PdCuAsO (P4/nmm)
functional: r2SCAN
vib. entropy (50 K): 15.6 J/(mol K)
vib. entropy (100 K): 43.2 J/(mol K)
vib. entropy (200 K): 91.2 J/(mol K)
vib. entropy (298 K): 125.6 J/(mol K)
vib. entropy (600 K): 191.6 J/(mol K)
vib. entropy (1000 K): 241.6 J/(mol K)

Co3O2F4 (P21/c)
functional: r2SCAN+U
vib. entropy (50 K): 7.2 J/(mol K)
vib. entropy (100 K): 38.7 J/(mol K)
vib. entropy (200 K): 117.9 J/(mol K)
vib. entropy (298 K): 184.5 J/(mol K)
vib. entropy (600 K): 324.9 J/(mol K)
vib. entropy (1000 K): 435.6 J/(mol K)

MnSn(BO3)2 (R-3)
functional: r2SCAN+U
vib. entropy (50 K): 6 J/(mol K)
vib. entropy (100 K): 30 J/(mol K)
vib. entropy (200 K): 90 J/(mol K)
vib. entropy (298 K): 145 J/(mol K)
vib. entropy (600 K): 275 J/(mol K)
vib. entropy (1000 K): 389 J/(mol K)

ZrSn2O6 (P-31m)
functional: r2SCAN
vib. entropy (50 K): 7.2 J/(mol K)
vib. entropy (100 K): 33.3 J/(mol K)
vib. entropy (200 K): 98.1 J/(mol K)
vib. entropy (298 K): 158.4 J/(mol K)
vib. entropy (600 K): 292.5 J/(mol K)
vib. entropy (1000 K): 401.4 J/(mol K)

Y3NS3 (Pnma)
functional: r2SCAN
vib. entropy (50 K): 14.0 J/(mol K)
vib. entropy (100 K): 54.6 J/(mol K)
vib. entropy (200 K): 133.0 J/(mol K)
vib. entropy (298 K): 191.1 J/(mol K)
vib. entropy (600 K): 305.2 J/(mol K)
vib. entropy (1000 K): 392.7 J/(mol K)

CoU2O6 (P321)
functional: r2SCAN+U
vib. entropy (50 K): 14.4 J/(mol K)
vib. entropy (100 K): 52.2 J/(mol K)
vib. entropy (200 K): 135.9 J/(mol K)
vib. entropy (298 K): 203.4 J/(mol K)
vib. entropy (600 K): 344.7 J/(mol K)
vib. entropy (1000 K): 455.4 J/(mol K)

vysotskite (PdS) (P42/m)
functional: r2SCAN
vib. entropy (50 K): 4.6 J/(mol K)
vib. entropy (100 K): 16.0 J/(mol K)
vib. entropy (200 K): 37.8 J/(mol K)
vib. entropy (298 K): 54.4 J/(mol K)
vib. entropy (600 K): 87.0 J/(mol K)
vib. entropy (1000 K): 112.0 J/(mol K)
measured: standard entropy = 46 J/(mol K) (298 K)

α-Hg2MoO4
functional: r2SCAN+rVV10
vib. entropy (50 K): 35.0 J/(mol K)
vib. entropy (100 K): 79.1 J/(mol K)
vib. entropy (200 K): 149.1 J/(mol K)
vib. entropy (298 K): 200.9 J/(mol K)
vib. entropy (600 K): 308.0 J/(mol K)
vib. entropy (1000 K): 392.7 J/(mol K)

Ba3Rh2O9 (R-3c)
functional: r2SCAN
vib. entropy (50 K): 35 J/(mol K)
vib. entropy (100 K): 106 J/(mol K)
vib. entropy (200 K): 235 J/(mol K)
vib. entropy (298 K): 339 J/(mol K)
vib. entropy (600 K): 554 J/(mol K)
vib. entropy (1000 K): 727 J/(mol K)

YBiO4 (P21/c)
functional: r2SCAN
vib. entropy (50 K): 9.0 J/(mol K)
vib. entropy (100 K): 33.6 J/(mol K)
vib. entropy (200 K): 84.6 J/(mol K)
vib. entropy (298 K): 128.4 J/(mol K)
vib. entropy (600 K): 220.2 J/(mol K)
vib. entropy (1000 K): 293.4 J/(mol K)

RbW3Cl9 (P-3)
functional: r2SCAN+U
vib. entropy (50 K): 79 J/(mol K)
vib. entropy (100 K): 186 J/(mol K)
vib. entropy (200 K): 354 J/(mol K)
vib. entropy (298 K): 469 J/(mol K)
vib. entropy (600 K): 686 J/(mol K)
vib. entropy (1000 K): 850 J/(mol K)

CaFe4O6 (Cmcm)
functional: r2SCAN+U
vib. entropy (50 K): 9 J/(mol K)
vib. entropy (100 K): 44 J/(mol K)
vib. entropy (200 K): 138 J/(mol K)
vib. entropy (298 K): 218 J/(mol K)
vib. entropy (600 K): 389 J/(mol K)
vib. entropy (1000 K): 525 J/(mol K)

SrCrVO5 (C2/c)
functional: r2SCAN+U
vib. entropy (50 K): 9.6 J/(mol K)
vib. entropy (100 K): 37.6 J/(mol K)
vib. entropy (200 K): 100.0 J/(mol K)
vib. entropy (298 K): 154.4 J/(mol K)
vib. entropy (600 K): 271.2 J/(mol K)
vib. entropy (1000 K): 368.0 J/(mol K)

BaCaTi2O6 (Amm2)
functional: r2SCAN
vib. entropy (50 K): 11 J/(mol K)
vib. entropy (100 K): 49 J/(mol K)
vib. entropy (200 K): 133 J/(mol K)
vib. entropy (298 K): 204 J/(mol K)
vib. entropy (600 K): 356 J/(mol K)
vib. entropy (1000 K): 478 J/(mol K)

SrO (P63/mmc)
functional: r2SCAN
vib. entropy (50 K): 3.4 J/(mol K)
vib. entropy (100 K): 14.6 J/(mol K)
vib. entropy (200 K): 37.2 J/(mol K)
vib. entropy (298 K): 54.0 J/(mol K)
vib. entropy (600 K): 87.0 J/(mol K)
vib. entropy (1000 K): 112.0 J/(mol K)
measured: SrO (Fm-3m): standard entropy = 54.4 J/(mol K) (298 K)

Sr6TeSe3S2 (C2/m)
functional: r2SCAN+rVV10
vib. entropy (50 K): 58 J/(mol K)
vib. entropy (100 K): 179 J/(mol K)
vib. entropy (200 K): 356 J/(mol K)
vib. entropy (298 K): 469 J/(mol K)
vib. entropy (600 K): 674 J/(mol K)
vib. entropy (1000 K): 827 J/(mol K)